Simulation summary

## Sc5RhZn4 (P4/mmm)
DFT-r2SCAN results
unscreened plasma energy of the conduction electrons: 4.69 eV
smallest eigenvalue of the unscreened plasma frequency tensor: 4.26 eV
lowest plasmon frequency: 13.15 eV
plasmonic quality factor −ε1/ε2 at 633 nm: 0.04
solar absorptivity of the opaque material: 47 %
T_vis of a 10 nm film: 33 %

## Zr3Nb3Pt2 (R32, No. 155)
DFT-r2SCAN results
calculated band gap: 0.00 eV

## La2CdO4 (C2/m, No. 12)
DFT-r2SCAN results
E(VB) − E(VB−1): 0.02 eV

## CsCl-type YbRh
DFT-r2SCAN results
density of states at the Fermi level with spin-orbit coupling: 2.03 per eV per atom